First-principles data

Within HSE06, BiSmCaSrO6 (P-1, no. 2) (remark: 4f levels left out) is found to have a computed band gap of 3.63 eV.
Sr5SeS4 (C2/m) was studied in r2SCAN+rVV10, where its shear modulus equals 34.9 GPa, its Young's modulus equals 85.7 GPa, its Poisson ratio equals 0.23, its density equals 3.85 g/cm³, its hydrostatic bulk modulus equals 52.6 GPa and its universal anisotropy index equals 0.60.
Within HSE06, lead monotelluride (PbTe) (P63/mmc, no. 194) (+1.6% uniaxial strain along [11-20]) is found to have a lattice constant a of 4.532 Å, a lattice constant c of 7.879 Å, a density of 7.853 g/cm³, a mean distance to the nearest neighbour of 3.281 Å, a shortest distance from Te to its first shell of neighbours of 3.281 Å and a longest distance from Te to its first shell of neighbours of 3.288 Å. In the lab, unstrained PbTe (Fm-3m) shows a density of 8.16 g/cm³ (300 K).
UTeI (Pmmn, no. 59) was studied in r2SCAN+rVV10, where its mean Bader basin volume (U) equals 24.4 Å³, its mean Bader basin volume (Te) equals 46.6 Å³ and its mean Bader basin volume (I) equals 51.4 Å³.